DFT results

r2SCAN meta-GGA run on Mg-Pd-Cu compound Mg2Pd4Cu3 [C2/m] finished: interband ε2 (3 eV) = 8.8, interband ε2 (5 eV) = 6.1
r2SCAN meta-GGA run on lanthanum gallium germanide (La3Ga4Ge4) [P2/m] finished: interband ε2 (3 eV) = 20, interband ε2 (5 eV) = 8.9
r2SCAN meta-GGA run on titanium platinum silicide (Ti2PtSi2) [C2/m] finished: interband ε2 (0.5 eV) = 55, interband ε2 (0.75 eV) = 43, interband ε2 (1 eV) = 36, interband ε2 (1.25 eV) = 35, interband ε2 (1.5 eV) = 24, interband ε2 (2 eV) = 21
r2SCAN meta-GGA run on Tm3Pd4Ge4 [Immm] finished: interband ε2 (0.5 eV) = 29, interband ε2 (0.75 eV) = 25, interband ε2 (1 eV) = 16, interband ε2 (1.25 eV) = 19, interband ε2 (1.5 eV) = 19, interband ε2 (2 eV) = 16
r2SCAN meta-GGA run on Rb-Ag-Hg compound Rb2AgHg [P21/m] finished: interband ε2 (0.5 eV) = 13, interband ε2 (0.75 eV) = 7.7, interband ε2 (1 eV) = 3.5, interband ε2 (1.25 eV) = 5.6, interband ε2 (1.5 eV) = 6.5, interband ε2 (2 eV) = 10
r2SCAN meta-GGA run on scandium iridium boride (ScIr2B2) [I4/mmm] finished: interband ε2 (3 eV) = 18, interband ε2 (5 eV) = 9.8
r2SCAN meta-GGA run on Ta-W-Co compound Ta2WCo9 [P4/mmm] finished: interband ε2 (3 eV) = 30, interband ε2 (5 eV) = 8.0
r2SCAN+rVV10 run on lanthanum iridium platinum telluride (La8IrPt3Te4) [R-3m] finished: interband ε2 (0.5 eV) = 33, interband ε2 (0.75 eV) = 17, interband ε2 (1 eV) = 15, interband ε2 (1.25 eV) = 11, interband ε2 (1.5 eV) = 8.4, interband ε2 (2 eV) = 3.4
r2SCAN meta-GGA run on La2Y2Ag [I4/mmm] finished: interband ε2 (3 eV) = 8.5, interband ε2 (5 eV) = 4.0
r2SCAN meta-GGA run on sodium copper selenide (NaCu6Se4) [R-3m] finished: interband ε2 (3 eV) = 3.7, interband ε2 (5 eV) = 6.7
r2SCAN meta-GGA run on Ir-Ti-Al compound Ir2TiAl [I4/mmm] finished: interband ε2 (0.5 eV) = 0.29, interband ε2 (0.75 eV) = 1.3, interband ε2 (1 eV) = 3.3, interband ε2 (1.25 eV) = 5.6, interband ε2 (1.5 eV) = 9.3, interband ε2 (2 eV) = 16
r2SCAN meta-GGA run on calcium zinc germanide (Ca3Zn9Ge2) [Immm] finished: interband ε2 (3 eV) = 13, interband ε2 (5 eV) = 5.1
r2SCAN meta-GGA run on YNiSn [P-62m] finished: interband ε2 (3 eV) = 19, interband ε2 (5 eV) = 8.0
r2SCAN meta-GGA run on Mg8Ir2In [C2/m] finished: interband ε2 (3 eV) = 9.1, interband ε2 (5 eV) = 3.2
r2SCAN meta-GGA run on Sr-Ag-Zn-In compound SrAgZn2In [Imm2] finished: interband ε2 (0.5 eV) = 50, interband ε2 (0.75 eV) = 32, interband ε2 (1 eV) = 32, interband ε2 (1.25 eV) = 29, interband ε2 (1.5 eV) = 26, interband ε2 (2 eV) = 13
r2SCAN meta-GGA run on Ru-Hf-In compound Ru2HfIn [P4/mmm] finished: interband ε2 (0.5 eV) = 30, interband ε2 (0.75 eV) = 15, interband ε2 (1 eV) = 8.7, interband ε2 (1.25 eV) = 9.0, interband ε2 (1.5 eV) = 13, interband ε2 (2 eV) = 17
r2SCAN meta-GGA run on Sc-Ni-Pt-Zn compound Sc4NiPt2Zn [R-3m] finished: interband ε2 (3 eV) = 6.7, interband ε2 (5 eV) = 12
r2SCAN meta-GGA run on WGeAs [C2/m] finished: interband ε2 (0.5 eV) = 23, interband ε2 (0.75 eV) = 16, interband ε2 (1 eV) = 13, interband ε2 (1.25 eV) = 12, interband ε2 (1.5 eV) = 14, interband ε2 (2 eV) = 13
r2SCAN meta-GGA run on La-Ni compound La2Ni [Cmcm] finished: interband ε2 (0.5 eV) = 87, interband ε2 (0.75 eV) = 60, interband ε2 (1 eV) = 43, interband ε2 (1.25 eV) = 38, interband ε2 (1.5 eV) = 29, interband ε2 (2 eV) = 18
r2SCAN meta-GGA run on Mg-Pd compound MgPd8 [I4/mmm] finished: interband ε2 (3 eV) = 9.4, interband ε2 (5 eV) = 5.3
r2SCAN meta-GGA run on palladium gold phosphide (Pd3AuP8) [R-3] finished: interband ε2 (3 eV) = 23, interband ε2 (5 eV) = 6.8
r2SCAN meta-GGA run on Au2Be [I4/mmm] finished: interband ε2 (3 eV) = 5.3, interband ε2 (5 eV) = 6.2
r2SCAN meta-GGA run on Sr-Cu-Au compound SrCu2Au4 [I4/mmm] finished: interband ε2 (3 eV) = 8.1, interband ε2 (5 eV) = 5.0
r2SCAN meta-GGA run on Ti-Pt-Cu compound TiPt2Cu [I4/mmm] finished: interband ε2 (3 eV) = 24, interband ε2 (5 eV) = 6.8